Simulation summary

crystal  space group  system  functional  result
trigonal Cs₂SnAs₂O₆  P3̄m1  temperature: 600 K  DFT-r2SCAN  third-order anharmonic force in classically sampled thermal configurations as a percent of the harmonic force 24; 4ph percentage of the scattering rate of heat-carrying modes 18; percent of lattice heat conduction due to interband phonon tunneling 21
normal spinel Mg₂SnO₄  -  temperature: 600 K  DFT-r2SCAN  third-order anharmonic force in classically sampled thermal configurations as a percent of the harmonic force 24; 4ph percentage of the scattering rate of heat-carrying modes 7; percent of lattice heat conduction due to interband phonon tunneling 9
MgZnO2  R-3m  at 300 K  DFT-r2SCAN  third-order anharmonic force in classically sampled thermal configurations as a percent of the harmonic force 16; 4ph percentage of the scattering rate of heat-carrying modes 11; percent of lattice heat conduction due to interband phonon tunneling 4
cubic MgMn₂Te₄  Fd3̄m  temperature: 300 K  r2SCAN+rVV10  third-order anharmonic force in classically sampled thermal configurations as a percent of the harmonic force 24; 4ph percentage of the scattering rate of heat-carrying modes 11; percent of lattice heat conduction due to interband phonon tunneling 5
trirutile CoTa₂O₆  -  temperature: 600 K  r2SCAN+U  third-order anharmonic force in classically sampled thermal configurations as a percent of the harmonic force 20; 4ph percentage of the scattering rate of heat-carrying modes 21; percent of lattice heat conduction due to interband phonon tunneling 26
Ag2Cr3SbS8  R-3m  at 600 K  DFT-r2SCAN  third-order anharmonic force in classically sampled thermal configurations as a percent of the harmonic force 24; 4ph percentage of the scattering rate of heat-carrying modes 17; percent of lattice heat conduction due to interband phonon tunneling 10
hexagonal Y₃AgSiS₇  P6₃  temperature: 300 K  DFT-r2SCAN  third-order anharmonic force in classically sampled thermal configurations as a percent of the harmonic force 17; 4ph percentage of the scattering rate of heat-carrying modes 7; percent of lattice heat conduction due to interband phonon tunneling 16
cubic TiRuRhAl  F4̄3m  temperature: 600 K  DFT-r2SCAN  third-order anharmonic force in classically sampled thermal configurations as a percent of the harmonic force 13; 4ph percentage of the scattering rate of heat-carrying modes 8; percent of lattice heat conduction due to interband phonon tunneling 1
hexagonal tungsten bronze FeF₃  -  temperature: 600 K  r2SCAN+U  third-order anharmonic force in classically sampled thermal configurations as a percent of the harmonic force 27; 4ph percentage of the scattering rate of heat-carrying modes 24; percent of lattice heat conduction due to interband phonon tunneling 40
SrCaSn  Pnma  at 300 K  DFT-r2SCAN  third-order anharmonic force in classically sampled thermal configurations as a percent of the harmonic force 18; 4ph percentage of the scattering rate of heat-carrying modes 12; percent of lattice heat conduction due to interband phonon tunneling 5
triclinic ZnCo₂SbO₆  P1  temperature: 600 K  r2SCAN+U  third-order anharmonic force in classically sampled thermal configurations as a percent of the harmonic force 22; 4ph percentage of the scattering rate of heat-carrying modes 14; percent of lattice heat conduction due to interband phonon tunneling 17
monoclinic Pt(SO₄)₂  C2/m  temperature: 600 K  r2SCAN+rVV10  third-order anharmonic force in classically sampled thermal configurations as a percent of the harmonic force 18
orthorhombic Sr₄FeRuO₈  Cmmm  temperature: 600 K  r2SCAN+U  third-order anharmonic force in classically sampled thermal configurations as a percent of the harmonic force 21; 4ph percentage of the scattering rate of heat-carrying modes 22; percent of lattice heat conduction due to interband phonon tunneling 27
monoclinic SnNb₂O₆  C2/c  temperature: 300 K  DFT-r2SCAN  third-order anharmonic force in classically sampled thermal configurations as a percent of the harmonic force 14; 4ph percentage of the scattering rate of heat-carrying modes 17; percent of lattice heat conduction due to interband phonon tunneling 25
tetragonal SrMgAsF  P4/nmm  temperature: 600 K  DFT-r2SCAN  third-order anharmonic force in classically sampled thermal configurations as a percent of the harmonic force 27; 4ph percentage of the scattering rate of heat-carrying modes 15; percent of lattice heat conduction due to interband phonon tunneling 7
delafossite CuRhO2  R-3m  at 300 K  DFT-r2SCAN  third-order anharmonic force in classically sampled thermal configurations as a percent of the harmonic force 15; 4ph percentage of the scattering rate of heat-carrying modes 19; percent of lattice heat conduction due to interband phonon tunneling 0.00
triclinic Tm₂Cu(SO₄)₂(TeO₃)₂  P1̄  temperature: 300 K  DFT-r2SCAN  third-order anharmonic force in classically sampled thermal configurations as a percent of the harmonic force 13; 4ph percentage of the scattering rate of heat-carrying modes 16; percent of lattice heat conduction due to interband phonon tunneling 14
Ca3Ga2P4  C2/c  at 600 K  DFT-r2SCAN  third-order anharmonic force in classically sampled thermal configurations as a percent of the harmonic force 26; 4ph percentage of the scattering rate of heat-carrying modes 22; percent of lattice heat conduction due to interband phonon tunneling 30
In2SbP  I-42d  at 300 K  r2SCAN+rVV10  third-order anharmonic force in classically sampled thermal configurations as a percent of the harmonic force 18; 4ph percentage of the scattering rate of heat-carrying modes 16; percent of lattice heat conduction due to interband phonon tunneling 1
Ba3MgGeN4  Pnna  at 300 K  DFT-r2SCAN  third-order anharmonic force in classically sampled thermal configurations as a percent of the harmonic force 17; 4ph percentage of the scattering rate of heat-carrying modes 5; percent of lattice heat conduction due to interband phonon tunneling 14
tetragonal AgAlSnTe₄  I4̄  temperature: 600 K  r2SCAN+rVV10  third-order anharmonic force in classically sampled thermal configurations as a percent of the harmonic force 29; 4ph percentage of the scattering rate of heat-carrying modes 27; percent of lattice heat conduction due to interband phonon tunneling 8
spinel ZnFe₂O₄  -  temperature: 300 K  r2SCAN+U  third-order anharmonic force in classically sampled thermal configurations as a percent of the harmonic force 17; 4ph percentage of the scattering rate of heat-carrying modes 5; percent of lattice heat conduction due to interband phonon tunneling 3
marcasite-type RuN₂  -  temperature: 300 K  DFT-r2SCAN  third-order anharmonic force in classically sampled thermal configurations as a percent of the harmonic force 15; 4ph percentage of the scattering rate of heat-carrying modes 5; percent of lattice heat conduction due to interband phonon tunneling 0.00
AgCuCdSiTe4  I-4  at 300 K  r2SCAN+rVV10  third-order anharmonic force in classically sampled thermal configurations as a percent of the harmonic force 23; 4ph percentage of the scattering rate of heat-carrying modes 22; percent of lattice heat conduction due to interband phonon tunneling 4
Zn2Fe3RhO8  R-3m  at 600 K  r2SCAN+U  third-order anharmonic force in classically sampled thermal configurations as a percent of the harmonic force 23; 4ph percentage of the scattering rate of heat-carrying modes 10; percent of lattice heat conduction due to interband phonon tunneling 6
rhombohedral Ba₃Te₂O₉  R3̄c  temperature: 300 K  DFT-r2SCAN  third-order anharmonic force in classically sampled thermal configurations as a percent of the harmonic force 15; 4ph percentage of the scattering rate of heat-carrying modes 13; percent of lattice heat conduction due to interband phonon tunneling 31
tetragonal RbZn₄P₃  P4/mmm  temperature: 300 K  DFT-r2SCAN  third-order anharmonic force in classically sampled thermal configurations as a percent of the harmonic force 25; 4ph percentage of the scattering rate of heat-carrying modes 17; percent of lattice heat conduction due to interband phonon tunneling 8
orthorhombic NbO₂I  Pnma  temperature: 600 K  r2SCAN+rVV10  third-order anharmonic force in classically sampled thermal configurations as a percent of the harmonic force 20; 4ph percentage of the scattering rate of heat-carrying modes 13; percent of lattice heat conduction due to interband phonon tunneling 6
monoclinic BaV₃O₈  P2₁/m  temperature: 300 K  r2SCAN+U  third-order anharmonic force in classically sampled thermal configurations as a percent of the harmonic force 15
triclinic CuGeF₆  P1̄  temperature: 300 K  DFT-r2SCAN  third-order anharmonic force in classically sampled thermal configurations as a percent of the harmonic force 17; 4ph percentage of the scattering rate of heat-carrying modes 12; percent of lattice heat conduction due to interband phonon tunneling 7
monoclinic BiMnO₃  C2/c  temperature: 600 K  r2SCAN+U  third-order anharmonic force in classically sampled thermal configurations as a percent of the harmonic force 22; 4ph percentage of the scattering rate of heat-carrying modes 22; percent of lattice heat conduction due to interband phonon tunneling 44
tetragonal CoGa₃  P4₂/mnm  temperature: 600 K  DFT-r2SCAN  third-order anharmonic force in classically sampled thermal configurations as a percent of the harmonic force 25; 4ph percentage of the scattering rate of heat-carrying modes 24; percent of lattice heat conduction due to interband phonon tunneling 35